AlVO3 (R3c, #161) | harmonic phonons (r²SCAN+U, with PBEsol+U's Born charges) | lowest ω_opt(Γ) (r2SCAN+U, < 0 if imaginary): 241 cm⁻¹ | ω_max(Γ) (r2SCAN+U, no LO-TO splitting): 714 cm⁻¹ | minimum phonon frequency over cell-doubling q-points calculated with r2SCAN+U (negative values indicate imaginary modes): 165 cm⁻¹ | largest imaginary phonon frequency (r2SCAN+U, reported as negative, 0 if none): 0 cm⁻¹ | upper limit of the r²SCAN+U phonon spectrum: 751 cm⁻¹ | mean phonon wavenumber at the r²SCAN+U level: 433 cm⁻¹
MnFe3O5 (Cmcm, #63) | harmonic phonons (r²SCAN+U, with PBEsol+U's Born charges) | lowest ω_opt(Γ) (r2SCAN+U, < 0 if imaginary): 47 cm⁻¹ | ω_max(Γ) (r2SCAN+U, no LO-TO splitting): 634 cm⁻¹ | minimum phonon frequency over cell-doubling q-points calculated with r2SCAN+U (negative values indicate imaginary modes): 31 cm⁻¹ | largest imaginary phonon frequency (r2SCAN+U, reported as negative, 0 if none): 0 cm⁻¹ | upper limit of the r²SCAN+U phonon spectrum: 635 cm⁻¹ | mean phonon wavenumber at the r²SCAN+U level: 320 cm⁻¹